rock-salt BaTe [Fm-3m] by the RPA on a second structure type (on r2SCAN's orbitals) -> random phase approximation (RPA) relative energy of the sphalerite-type structure 376 meV/atom, absolute value of the energy difference with respect to the sphalerite-type structure in the random-phase approximation 376 meV/atom